Compound & Space group & Case & Theory & Remark & Result \\
\hline
(10-10) B8 aluminium phosphide surface & - & 9.3 Å thin film & r2SCAN+rVV10 & - & density of states within about 0.2 eV of the Fermi level 0.180 states/eV per atom \\
Br5K3Na2 & C2/m, #12 & lattice parameters set to Na2Tl3Br5 values & r²SCAN & - & lowest optical phonon at the zone centre (negative if imaginary) 39.63 cm⁻¹; mean electronic relative permittivity 2.535; long-wavelength refractive index (mean over directions) 1.592 \\
tantalum pentachloride & C2/m, #12 & - & r2SCAN+rVV10 & - & mean Bader charge (Ta) 2.58 e; mean Bader charge (Cl) -0.52 e \\
NiRh4Ir5 & P4/mmm & - & r²SCAN & - & colour CIELAB (L*) 91; colour CIELAB (a*) 0.00; colour CIELAB (b*) 1; colour CIELAB (C*) 1 \\
cobalt distannide & I4/mcm, #140 & - & PET-OMat-S (machine-learned potential) & - & lowest optical phonon at the zone centre (negative if imaginary) 96.50 cm⁻¹ \\
PSe2SnY4 & P2/m, #10 & - & r2SCAN+rVV10 & - & mean Bader basin volume (Y) 16.1 Å³; mean Bader basin volume (Sn) 38.3 Å³; mean Bader basin volume (P) 32.3 Å³; mean Bader basin volume (Se) 33.0 Å³ \\
ILiMnO6 & P312, #149 & - & r²SCAN & - & net magnetic moment 0.00 μB per atom \\
Ag2Al5La & Immm, #71 & - & r²SCAN & metallic, and in good metals electrons carry most of the heat & bulk over shear modulus 1.98; longitudinal sound speed 5.29 km/s; transverse sound speed 2.91 km/s; mean sound speed 3.24 km/s; Debye temperature 358 K; minimum lattice thermal conductivity 0.85 W/(m K) \\
CdCoF6 & R-3, #148 & - & r2SCAN+U & - & bulk over shear modulus 1.65; longitudinal sound speed 3.58 km/s; transverse sound speed 2.07 km/s; mean sound speed 2.30 km/s; Debye temperature 295 K; minimum lattice thermal conductivity 0.80 W/(m K) \\
Y3Ir2 & I4/mcm & (101) surface, ending in Ir over Y and, on the other side, ending in Ir over YIr & r²SCAN & - & mean surface energy 1.29 J/m²; mean tensile surface stress averaged over directions 0.8 N/m \\
fcc Ag(100) on a tetragonal InGaAs2(001) [zincblende (100)] substrate, fit 3 & - & - & r2SCAN+rVV10 & - & shortest distance across 2.71 Å; interface dipole 0.0115 eV \\
AgO3Te & P2_1/m, #11 & - & r²SCAN & - & bulk modulus 82 GPa \\